Q: What does r2SCAN+rVV10 with independent particles and G0W0's gap, where absorption reaches 1 per μm give for monoclinic Sn₂MgBr₄Cl₂ in C2/m (remark: 0.42 eV above the gap)?
A: The absorption onset (α = 1 μm⁻¹) is 4.46 eV.